Computed values

With r2SCAN, we obtain for OsRhO4 (space group Cmmm, No. 65) a magnetic moment of 0.00 μB/atom.

Calculations on Co3Ni (space group Pmmn) with HSE06 yield a magnetic moment of 1.57 μB/atom.

Calculations on chlorotrifluoromethane (CClF3) (space group Cmc21, No. 36) with rev-vdW-DF2 yield a magnetic moment of 0.00 μB/atom.

Calculations on CH3CeO7S (space group P41, No. 76) with r2SCAN+U yield a magnetic moment of 0.08 μB/atom.